{"formula": "Cu2Sb", "sg": "P4/nmm, no. 129", "xc": "r2SCAN + spin-orbit coupling", "remark": "The undoped crystal's own electrons and holes change the coefficient by 10 μV/K or more up to 10²¹ per cm³ at 300 K, up to 10²¹ at 600 K and up to 10²¹ at 900 K, and the second set's often at heavier doping and lower temperature too. Those values hang on the overlap, and on giving electrons and holes the same relaxation time. r2SCAN can close a real gap", "undoped electrical conductivity over relaxation time at 300 K [×10¹⁸ per Ω m s]": 820, "undoped electrical conductivity over relaxation time at 600 K [×10¹⁸ per Ω m s]": 820, "undoped electrical conductivity over relaxation time at 900 K [×10¹⁸ per Ω m s]": 820}